triclinic C$_{18}$H$_{18}$N$_{2}$O [No. 2] / r2SCAN+rVV10 / theoretical band gap E$_{g}$ 2.69 eV
hexagonal SnPtNi$_{4}$ [No. 191] / r2SCAN+SOC / μ₀M_spin 0.31 T
Mn$_{3}$MoTi$_{2}$, (110) surface slab, roughly 8 Å in thickness, outermost Mn sites occupied by Fe / DFT (r2SCAN) (remark: doubtful) / density of electronic states g(E) within roughly 0.2 eV on either side of the Fermi level 0.677 states/eV per atom / spin polarization near the Fermi level -29.97 % / largest single-site spin moment (m$_{max}$) 2.361 Bohr magnetons
Rb2NaVCl6 [Fm-3m] / r2SCAN+U+rVV10 / magnetization M 0.20 μ_B/atom
(101) tetragonal SrS$_{3}$ surface [No. 113], terminated by S over Sr, from the bulk band edges / hybrid DFT (HSE06) / VBM depth below vacuum 5.38 eV
MgZr4 [I4/m] / DFT (r2SCAN) / magnetization 0.036 T / spin polarization ratio at the Fermi level 24 %
Magnéli phase Ti$_{5}$O$_{9}$ / r2SCAN+U / electron band mass 16.00 m0
orthorhombic YF$_{3}$ [No. 62], Ca$_\text{Y}$ defect, growth conditions giving the lowest defect formation energy / r2SCAN with HSE06 band edges (remark: further charges may be stable) / defect formation energy at the valence band maximum (q = 0) 1.12 eV / defect formation energy at the valence band maximum (q = -1) 3.31 eV
triclinic V$_{6}$Fe$_{4}$Mg$_{3}$O$_{24}$ [No. 2] / r2SCAN+U / mean Bader charge on magnesium atoms 1.78 e / mean Bader charge on iron atoms 2.00 e / mean Bader charge on vanadium atoms 2.31 e / mean Bader charge on oxygen atoms -1.13 e
Cs3Rb2AuBiSb [R3m] / hybrid DFT (HSE06) (remark: doubtful) / harmonic average of the effective mass of holes over crystal directions 0.997 m0
Hf6PtIn2 [P-62m] / DFT (r2SCAN) / compression modulus 125 GPa
Cs2CuCl5 [I4mm] / r2SCAN+rVV10 / convex hull distance ΔE$_{hull}$ 36 meV per atom / energy of cohesion 3.05 eV atom⁻¹ / D$_{calc}$ 3.38 g/cm3